Simulation summary

According to DFT (r2SCAN), BaSr2CaCu (space group P4/mmm) has a mean Bader basin volume (Ba) of 52.8 Å³, a mean Bader basin volume (Sr) of 33.2 Å³, a mean Bader basin volume (Ca) of 38.9 Å³ and a mean Bader basin volume (Cu) of 62.1 Å³.

According to r2SCAN with HSE06 band edges, the Al$_{Mg}$ defect in double perovskite La$_{2}$MgTiO$_{6}$ (remark: further charges may be stable) has a unpaired electrons (charge +1) of 0.00 and a unpaired electrons (charge 0) of 1.

At the DFT (r2SCAN) level, zirconium niobium germanide (Zr$_{3}$Nb$_{2}$Ge$_{3}$) (space group P6$_{3}$/mcm) shows a bulk modulus of 148 GPa.

At the r2SCAN + spin-orbit coupling level, magnesium zinc arsenide (MgZn$_{2}$As$_{2}$) (space group P$\bar{3}$m1) (remark: The undoped crystal's own electrons and holes change the coefficient by 10 μV/K or more up to 10¹⁹ per cm³ at 600 K and up to 10²⁰ at 900 K, and the second set's often at heavier doping and lower temperature too. Those values, of which some even have their sign reversed, hang on the gap, and on giving electrons and holes the same relaxation time. r2SCAN usually makes a gap too narrow. HSE06 gives these bands a gap of 0.58 eV) shows a undoped Seebeck coefficient (a, 300 K) of -428 μV/K, a undoped Seebeck coefficient (a, 600 K) of -279 μV/K, a undoped Seebeck coefficient (a, 900 K) of -219 μV/K, a undoped Seebeck coefficient (c, 300 K) of -599 μV/K, a undoped Seebeck coefficient (c, 600 K) of -332 μV/K and a undoped Seebeck coefficient (c, 900 K) of -238 μV/K.

According to r2SCAN+U+rVV10, thallium vanadium chloride (Tl$_{3}$V$_{2}$Cl$_{9}$) (space group Cm) has an energy above hull of 0.0 meV/atom, a density of 4.86 g/cm³ and a formation energy with spin-orbit coupling of -1.350 eV/atom.

According to r2SCAN+rVV10, lithium chromium bromide (LiCrBr$_{4}$) (space group P2/m) (remark: the magnetic order is undecided) has a largest atomic moment of 2.85 μB, a magnetisation of 0.24 T and a lead of parallel spins over the best other order of 0.0 meV per magnetic atom.

According to MS2, zinc-blende CuCl has a bulk modulus of 54 GPa. Experiment gives it a bulk modulus of 39.3 GPa (sphalerite).

According to r2SCAN+rVV10, Sr2Au3 (space group R-3m) has a bulk modulus of 39 GPa.